## Al<sub>3</sub>Ni<sub>2</sub>Ru<sub>4</sub>Ti<sub>2</sub>Si (space group I4mm)
DFT-PBEsol results
cell volume V: 311.5 Å³
number of atoms in the cell: 24

## CuO (space group P4<sub>2</sub>/mmc)
PET-MAD-S 1.6 (machine-learned potential) results
volume of the conventional unit cell: 42.73 Å³
number of atoms in the cell: 4